First-principles data

We ran r²SCAN on Cs(Cl2)(NO3)2 in P-1 and found that its magnitude of the N quadrupole coupling constant is 0.149 MHz, its highest NQR transition frequency for N is 0.142 MHz, its zz component of the Cl electric-field-gradient tensor in its principal axis system is 51.9 ×10²¹ V/m², its EFG asymmetry parameter η at the Cl site is 0.08, its magnitude of the Cl quadrupole coupling constant is 103 MHz and its highest NQR transition frequency for Cl is 51.4 MHz.
When Cs4PoO5 in I4 is calculated with r²SCAN, the convex hull distance ΔE_hull is 0.0 meV/atom, the cohesion energy is 3.25 eV atom⁻¹, the calculated density is 5.52 g cm⁻³ and the spin-orbit-corrected formation energy per atom is -1.276 eV atom⁻¹.
When MgNpS3 in P2_1/m is calculated with r2SCAN shifted to the HSE06 gap, the n at 589 nm along the indicatrix axis 19° from the crystallographic c axis is 2.53, the index of refraction at 22° to the b-axis for a wavelength of 589 nm is 2.96 and the refractive index at 589 nm for light polarized at 30° to a is 3.03.
We ran r²SCAN on CaFe2Al10 in Cmcm and found that its N(EF) is 0.20 per eV per atom.
When TiV2Si in P4_2/mmc is calculated with PBEsol, the B0 is 181 GPa.
We ran r²SCAN on SrPd2AsP in I4mm and found that its occupation n_4d per Pd atom is 9.3, its centre of gravity of the occupied Pd 4d states with respect to the Fermi energy is -3.30 eV, its occupation n_4s per As atom is 1.7, its centre of gravity of the occupied As 4s states with respect to the Fermi energy is -11.49 eV, its occupation n_4p per As atom is 3.8 and its centre of gravity of the occupied As 4p states with respect to the Fermi energy is -3.81 eV.
We ran r²SCAN on the (Mg_{Ga}–S_{O}) defect complex in beta-Ga2O3 in C2/m (remark: Mg_Ga–S_O(+5) has rearranged away from the named sites; Mg_Ga–S_O(+5) may not be converged) and found that its (3+/5+) level relative to the valence band maximum is 0.43 eV.
When Mn3AsN in I4/mcm is calculated with r2SCAN + spin-orbit coupling, the MCA constant is 0.26 MJ/m³ and the magnetic anisotropy ΔE is 0.037 meV per magnetic atom.
When Na2AlNbO5 in Cc is calculated with HSE06, the theoretical bandgap energy is 4.28 eV.
When YCuSe2 in P3m1 is calculated with r²SCAN, the vibrational contribution to the free energy at 50 K is 25 meV/atom, the vibrational contribution to the free energy at 100 K is 20 meV/atom, the vibrational contribution to the free energy at 200 K is -3 meV/atom, the vibrational contribution to the free energy at 298 K is -37 meV/atom, the vibrational contribution to the free energy at 600 K is -185 meV/atom and the vibrational contribution to the free energy at 1000 K is -442 meV/atom.
When AuCrS4 in P2/m (temp. 600 K) is calculated with r²SCAN, the median phonon group velocity (heat-carrying modes, minimum-κ direction) is 1.5 km s⁻¹ and the median relaxation time τ of the heat carriers in the most thermally resistive direction is 12 ps.
We ran HSE06 on ScLaPt2Al2 in P-3m1 (remark: without LO-TO splitting) and found that its top zone-centre optical mode is 326 cm^-1.
We ran r2SCAN+rVV10 on KCuUSe4 in P2_1/m and found that its U-projected spin moment magnitude from a calculation with spin-orbit coupling is 1.50 Bohr magnetons.
When a-Si0.5C0.5:H (24 at.% H, density 1.773 g/cm³) is calculated with r2SCAN+rVV10 (remark: a learned potential made the glass), the κ_min (Cahill-Pohl, 300 K) is 1.3 W/m-K, the Cahill minimum lattice thermal conductivity κ_min at high temperature is 1.6 W/m-K, the longitudinal sound velocity is 7.58 km s⁻¹ and the S-wave velocity is 4.73 km s⁻¹.
We ran r2SCAN + spin-orbit coupling on Be2Si2AsP3 in C2 and found that its undoped conductivity σ divided by scattering time τ at 600 K is 2.8e-05 ×10¹⁸ per Ω m s and its undoped conductivity σ divided by scattering time τ at 900 K is 0.0036 ×10¹⁸ per Ω m s.
When Au4In in P2_1/c is calculated with r²SCAN, the Au 5d projected DOS at the Fermi level (states/eV per Au atom) is 0.076, the In 5s projected DOS at the Fermi level (states/eV per In atom) is 0.097 and the In 5p projected DOS at the Fermi level (states/eV per In atom) is 0.42.
When AgAu4InSn2 in Pmm2 is calculated with LDA, the mean density of states in a window of roughly ±0.2 eV centred on EF is 0.310 states/eV per atom.
We ran HSE06 on YScAlN3 in C2/m and found that its theoretical bandgap energy is 1.39 eV.
We ran r²SCAN on PtCu7 in Fm-3m and found that its Im ε_inter at ħω = 3 eV is 7.6 and its Im ε_inter at ħω = 5 eV is 4.9.
When Na3Li3MnBr8 in R-3m is calculated with r2SCAN+U+rVV10, the energy separation to the next valence band of the same spin is 0.14 eV.
We ran r²SCAN on Ti8ON7 in Fm-3m and found that its plasma energy ħω_p is 4.6 eV, its ⟨v_F²⟩^(1/2) is 0.45 ×10⁶ m/s, its logarithmic average phonon frequency ω_log is 34 meV, its α²F(ω)/ω-weighted RMS phonon energy is 42 meV, its λ⟨ω²⟩ is 1100 meV² and its phonon energy at which the cumulative electron-phonon coupling λ(ω) reaches half its total is 31 meV.
We ran r2SCAN+rVV10 on P6_3/mmc Ru(10-11) with a Pm-3n Nb3Pt(100) overlayer, fit 3 and found that its W_sep is 5.27 J m⁻², its minimum interfacial distance is 2.47 Å and its work function difference (Nb3Pt minus Ru) is -0.577 eV.
When As on P's site in Ca5P8 in C2/m (site 4i at 0.28 0 0.74, in the growth that favours it most) is calculated with r2SCAN with HSE06 band edges, the ΔHf (EF = E_VBM + Eg/2) is -0.02 eV.
We ran r²SCAN on TaWSi in Pnma and found that its calculated density is 14.13 g cm⁻³, its signed distance to the hull of all other phases (positive above) is 62 meV/atom, its cohesion energy is 7.25 eV atom⁻¹ and its density of states at the Fermi energy is 0.53 per eV per atom.